Computed values

MACE-MPA-0 (machine-learned potential) run on IrCoLa (space group No. 74) finished: volume of the conventional unit cell = 215.9 Å³, number of formula units Z = 4, volume per atom = 17.99 Å³
DFT-PBEsol run on ZnTlAs3O6 (space group R3) finished: volume of the conventional unit cell (hexagonal axes) = 574.3 Å³, number of atoms in the cell = 33
PET-OMat-S (machine-learned potential) run on ZnHg2CdTe4 (space group No. 115) finished: volume of the conventional unit cell = 278.7 Å³, number of atoms in the cell = 8, volume per atom = 34.84 Å³
DFT-PBEsol run on Ba5SeS3Te (space group No. 44) finished: volume of the conventional unit cell = 693.6 Å³, number of atoms in the cell = 20
hybrid DFT (HSE06) run on BiAgSF2 (space group No. 63) finished: volume of the conventional unit cell (Z = 4) = 405.8 Å³
r2SCAN+U run on nickel(II) stannate (space group No. 161) finished: volume of the conventional unit cell (hexagonal axes, Z = 6) = 330.9 Å³, volume per atom = 11.03 Å³
PET-OMat-S (machine-learned potential) run on Co2Se3 (space group R-3) finished: volume of the conventional unit cell (hexagonal axes, 30 atoms) = 508.8 Å³
PET-OMat-S (machine-learned potential) run on Ba2Ag3Ga (space group Pmm2) finished: volume of the conventional unit cell (6 atoms) = 180.9 Å³, volume per atom = 30.15 Å³
DFT (LDA) run on antifluorite dilithium selenide finished: volume of the conventional unit cell (Z = 4) = 200.0 Å³, volume per atom = 16.67 Å³
DFT-PBEsol run on palladium finished: volume of the conventional unit cell (4 atoms) = 58.50 Å³, volume per atom = 14.63 Å³
DFT-PBEsol run on ZrLa3O (space group No. 221) finished: volume of the conventional unit cell (5 atoms) = 125.1 Å³, volume per atom = 25.02 Å³
DFT-PBEsol run on ScMgKN2 (space group No. 115) finished: volume of the conventional unit cell (5 atoms) = 94.25 Å³